Calculated properties

| Compound | Space group | Functional | Cell volume V (20 atoms) [Å³] | Volume per atom [Å³] |
|---|---|---|---|---|
| Ge₇C₃ | Imm2 | SG4 | 311.8 | 15.59 |